Computed values

* orthorhombic SiP2 (Pnma, No. 62): DFT-r2SCAN net moment per formula unit 0.00 μB